{"compound": "elpasolite Cs2KAlF6", "space_group": "Fm-3m", "method": "HSE06", "calculated Eg (direct) [eV]": 8.99, "ρ_calc [g cm⁻³]": 4.14, "formation energy with respect to competing phases [meV per atom]": -32}
{"compound": "AgTeI", "space_group": "P4₁", "method": "r2SCAN+rVV10", "ρ_calc [g cm⁻³]": 5.96, "formation energy with respect to competing phases [meV per atom]": 33, "cohesive energy Ec [eV atom⁻¹]": 2.53}
{"compound": "Rb₆Pd₂Pt", "space_group": "P3̄m1", "method": "PBE", "ΔHf [eV atom⁻¹]": 0.08}
{"compound": "KLaTi₂O₆", "space_group": "P4/mmm", "method": "r2SCAN", "ρ_calc [g cm⁻³]": 5.15, "formation energy with respect to competing phases [meV per atom]": -20, "cohesive energy Ec [eV atom⁻¹]": 6.47}
{"compound": "BaB₂H₂", "space_group": "P3̄m1", "method": "MACE-MPA-0 (machine-learned potential)", "lowest q = 0 optical phonon frequency ν_opt (minus sign if imaginary) [cm⁻¹]": -181.4}
{"compound": "ilmenite TiSnO₃", "method": "r2SCAN with independent particles and r2SCAN's gap", "high-frequency dielectric constant ε∞ in the independent-particle approximation": 5.54, "variation of the optical absorption onset with polarisation [eV]": 0.50}
{"compound": "ZrGa₂", "space_group": "Imma", "method": "r2SCAN", "ΔHf [eV atom⁻¹]": -0.64}
{"compound": "CuFeCl₄", "space_group": "P4̄2c", "method": "r2SCAN+U", "ρ_calc [g cm⁻³]": 2.90, "formation energy with respect to competing phases [meV per atom]": 57}
{"compound": "RhPSe", "space_group": "P2₁3", "method": "r2SCAN+rVV10", "calculated Eg (direct) [eV]": 1.68}
{"compound": "HfThSi₂O₈", "space_group": "I4̄m2", "method": "r2SCAN", "ΔHf [eV atom⁻¹]": -3.47}
{"compound": "LiGaS₂", "space_group": "I4̄2d", "method": "DD-r2SCANH with spin-orbit coupling", "calculated bandgap [eV]": 5.07, "expt.": "LiGaS2 (Pna21): band gap 4.15 eV"}
{"compound": "La₂WO₆", "space_group": "Ccce", "method": "PBE", "ΔHf [eV atom⁻¹]": -3.02, "expt.": "La2WO6 (phase not stated): formation enthalpy -2807 kJ/mol"}
{"compound": "Ta2NbCN2", "space_group": "P-6m2", "method": "PBEsol", "second-order elastic constant C33 [GPa]": 839.4, "second-order elastic constant C44 [GPa]": 194.2, "polarization-averaged intraband plasma energy [eV]": 3.963, "ħω_p,ab [eV]": 4.619, "ħω_p,c [eV]": 2.108, "directionally averaged resistivity–mean free path product [10⁻¹⁶ Ω m²]": 13.79}
{"compound": "Y₂GeI₂", "space_group": "R3̄m", "method": "DD-r2SCANH with spin-orbit coupling", "DD-r²SCANH direct–fundamental gap difference Eg,dir − Eg [eV]": 0.53}
{"compound": "CaRhO₃", "space_group": "Cmcm", "method": "r2SCAN", "ΔHf [eV atom⁻¹]": -1.92}
{"compound": "Ta2Si", "space_group": "P-3m1", "method": "PBE", "volume [Å3/atom]": 17.7}
{"compound": "LiTi₂Cu₄In", "space_group": "R3̄m", "method": "r2SCAN", "G [GPa]": 46, "Young's modulus [GPa]": 122}
{"compound": "RbNi₃HgS₂", "space_group": "R3̄m", "method": "r2SCAN", "ρ_calc [g cm⁻³]": 5.62, "formation energy with respect to competing phases [meV per atom]": 41, "cohesive energy Ec [eV atom⁻¹]": 3.54, "DOS at EF [per eV per atom]": 0.43}
{"compound": "TiGeO₃", "space_group": "R3̄", "method": "r2SCAN+rVV10", "volume [Å3/atom]": 13.8}
{"compound": "ordered W₀.₅Mo₀.₅O₃", "space_group": "Pm", "system": "2D sheet, 2-layer", "method": "rev-vdW-DF2", "cleavage energy Ecl [J m⁻²]": 0.32}
{"compound": "K₂PdSe₂", "space_group": "Immm", "method": "HSE06", "calculated Eg (direct) [eV]": 2.35}
{"compound": "Si", "method": "LDA", "Voigt–Reuss–Hill shear modulus [GPa]": 63.22, "aggregate Young's modulus Y (VRH) [GPa]": 155.7, "second-order elastic constant C11 [GPa]": 161.1, "second-order elastic constant C12 [GPa]": 64.35, "second-order elastic constant C44 [GPa]": 75.63, "νH": 0.231, "expt.": "shear modulus 68.9 GPa, Young's modulus 179 GPa (diamond cubic, 298 K), C11 165.6 GPa (cubic, single crystal), C12 63.9 GPa (diamond, 300 K), C44 79.59 GPa (diamond cubic, single crystal), Poisson's ratio 0.279"}
{"compound": "Sr3Hf3O6(BO3)2", "space_group": "P-62m", "method": "r2SCAN", "ρ_calc [g cm⁻³]": 6.21, "formation energy with respect to competing phases [meV per atom]": 37, "cohesive energy Ec [eV atom⁻¹]": 6.94}
{"compound": "SrPdHfTe₃", "space_group": "Cmcm", "method": "r2SCAN+rVV10", "volume [Å3/atom]": 26.9}